DFT results

formula & space group & functional & remark & result \\
\hline
InScTe₃ & Cmc2₁ & r2SCAN+rVV10 & - & unit cell volume (Z = 4) 660.2 Å³ \\
BaFe₂O₆Sn & R32 & rigid-ion Morse (force field) & - & unit cell volume (hexagonal axes) 358.5 Å³; number of atoms in the cell 30; volume per atom 11.95 Å³ \\
BiGe₂Sb₃Te₈ & Cm & MACE-MPA-0 (machine-learned potential) & - & cell volume V 865.0 Å³; number of atoms in the cell 28 \\
Al₄CdP₄Te & R3m & HISS & - & volume of the unit cell (hexagonal axes) 675.3 Å³; number of formula units Z 3 \\
CaTi2Pb2 & P4/nmm & GGA-PBEsol & - & unit cell volume (Z = 2) 251.7 Å³ \\
CaGe₃Mg & Pmn2₁ & GGA-PBEsol & - & conventional cell volume 242.7 Å³; number of formula units Z 2 \\
CdEuGeS₄ & Ama2 & HSE06+D3 & - & unit cell volume 646.5 Å³; number of formula units Z 4 \\
Ba₃LaN₆Pa₂ & C2/m & r2SCAN meta-GGA & - & unit cell volume (Z = 2) 454.1 Å³ \\
TaCuGa2 & P4/mmm & MS1 & - & volume of the conventional unit cell 57.60 Å³; number of formula units Z 1; volume per atom 14.40 Å³ \\
Ca₂FeO₆Pt & R-3 & SevenNet-0 (machine-learned potential) & - & volume of the conventional unit cell (hexagonal axes) 355.7 Å³; number of formula units Z 3 \\
CaCdGa₃ & I-4m2 & GGA-PBEsol & - & conventional cell volume (10 atoms) 204.9 Å³ \\
Ti2Rh5Cu2Al5 & P4mm & GGA-PBEsol & - & unit-cell volume (Z = 1) 188.0 Å³; volume per atom 13.43 Å³ \\
O₆SnSr₂Zr & P2₁/c & GGA-PBEsol & - & cell volume V 268.4 Å³; number of atoms in the cell 20 \\
Hf₂Pt₂Sn & P4/mbm & r2SCAN meta-GGA & - & conventional cell volume (10 atoms) 192.0 Å³ \\
Ti2SiGe & Pmmm & DFT-LDA & - & unit cell volume 58.15 Å³; number of formula units Z 1 \\
AgAuC₂Ir₂Y₄ & I4/mmm & r2SCAN meta-GGA & - & volume of the conventional unit cell (20 atoms) 386.2 Å³ \\
Si9C & Cm & PET-OMAD-S (machine-learned potential) & - & unit cell volume (20 atoms) 352.8 Å³ \\
AuCsK₄Sn₄ & I-4 & r2SCAN meta-GGA & - & unit cell volume 826.0 Å³; number of formula units Z 2; volume per atom 41.30 Å³ \\
NbPa₃S₄ & Pm-3m & r2SCAN meta-GGA & - & volume of the unit cell 158.1 Å³; number of formula units Z 1; volume per atom 19.76 Å³ \\
B3 beryllium sulphide & - & GGA-PBE & - & unit-cell volume (Z = 4) 115.9 Å³; volume per atom 14.49 Å³ \\
P2SeS2 & Cm & r2SCAN meta-GGA & - & cell volume 289.5 Å³; number of atoms in the cell 10; volume per atom 28.95 Å³ \\
AlFeZr & Amm2 & r2SCAN meta-GGA & - & volume of the unit cell (Z = 8) 387.8 Å³ \\
RbLiBeTe2 & I-4m2 & r2SCAN+rVV10 & - & unit cell volume 269.5 Å³; number of atoms in the cell 10; volume per atom 26.95 Å³ \\
CsMgP & P4/nmm & PET-OMat-S+D3(BJ) (machine-learned potential) & - & unit cell volume (6 atoms) 168.5 Å³ \\
AlGa₃N₂P₂ & Cmm2 & optB88-vdW & - & volume of the conventional unit cell 257.0 Å³; number of atoms in the cell 16 \\
HfTiO4 & C2/m & PET-OMat-S (machine-learned potential) & - & cell volume V (24 atoms) 312.7 Å³ \\
bromine trifluoride & Cmc2₁ & PET-OMat-S+D3(BJ) (machine-learned potential) & doubtful: it relaxed to a cell whose proportions differ from the given one's by over 8% & unit cell volume 265.5 Å³; number of formula units Z 4; volume per atom 16.59 Å³ \\
SrZrO3 & R-3 & r2SCAN+rVV10 & - & volume of the unit cell (hexagonal axes, Z = 6) 447.1 Å³; volume per atom 14.90 Å³ \\
carbon dioxide-III & Cmce & HSE06+D3 & doubtful: two programs disagree under rVV10 & unit cell volume (12 atoms) 182.0 Å³ \\
AlGaNb₆ & Pm-3 & r2SCAN meta-GGA & - & unit cell volume (8 atoms) 138.0 Å³ \\
ClLaTe & Pnma & r2SCAN meta-GGA & - & unit cell volume (12 atoms) 344.6 Å³ \\
tricalcium uranate & R-3 & r2SCAN meta-GGA & - & conventional cell volume (hexagonal axes, 60 atoms) 913.8 Å³ \\